First-principles data

Compound; Space group; Functional; Result
MnNiRh2; P4/mmm, no. 123; DFT-r2SCAN; "elastic constant (C11) 310 GPa; elastic constant (C12) 143 GPa; elastic constant (C13) 179 GPa; elastic constant (C33) 263 GPa; elastic constant (C44) 146 GPa; elastic constant (C66) 122 GPa"
Dy(NO3)3; P21/c; r2SCAN+rVV10; "elastic constant (C11) 51.4 GPa; elastic constant (C12) 19.5 GPa; elastic constant (C13) 14.0 GPa; elastic constant (C22) 98.5 GPa; elastic constant (C23) 7.1 GPa; elastic constant (C33) 48.2 GPa"
potassium lanthanum tetraphosphate; P2_1, no. 4; DFT-r2SCAN; "elastic constant (C11) 76.5 GPa; elastic constant (C12) 15.0 GPa; elastic constant (C13) 34.1 GPa; elastic constant (C22) 82.7 GPa; elastic constant (C23) 27.3 GPa; elastic constant (C33) 89.1 GPa"
Cr(BF4)2; C2/c, no. 15; r2SCAN+U; elastic constant (C46) 2.8 GPa
gadolinium indate; P6_3cm, no. 185; DFT-PBEsol; "elastic constant (C11) 216 GPa; elastic constant (C12) 113 GPa; elastic constant (C13) 113 GPa; elastic constant (C33) 252 GPa; elastic constant (C44) 63.5 GPa"
Mn4P6ON12; I-43m, no. 217; DFT-r2SCAN; "elastic constant (C11) 232 GPa; elastic constant (C12) 122 GPa; elastic constant (C44) 90.2 GPa"
In4Se3S2; C2/m, no. 12; r2SCAN+rVV10; "elastic constant (C11) 75.6 GPa; elastic constant (C12) 38.3 GPa; elastic constant (C13) 27.2 GPa; elastic constant (C22) 109 GPa; elastic constant (C23) 35.7 GPa; elastic constant (C33) 83.4 GPa"
silicon tetrachloride; P2_1/c, no. 14; r2SCAN+rVV10; elastic constant (C46) -0.5 GPa
AgAlSeS; Cc, no. 9; DFT-r2SCAN; elastic constant (C46) -1.8 GPa
Cu3Mo2O9; Pnma; DFT-r2SCAN; "elastic constant (C11) 64.7 GPa; elastic constant (C12) 44.4 GPa; elastic constant (C13) 23.9 GPa; elastic constant (C22) 207 GPa; elastic constant (C23) 47.8 GPa; elastic constant (C33) 80.3 GPa"
BaCuFeF7; Cc, no. 9; r2SCAN+U; "elastic constant (C44) 36.8 GPa; elastic constant (C55) 32.4 GPa; elastic constant (C66) 25.0 GPa; elastic constant (C15) 3.0 GPa; elastic constant (C25) -0.7 GPa; elastic constant (C35) 8.2 GPa"
CrVSe4; P2/m; r2SCAN+rVV10; elastic constant (C46) -0.3 GPa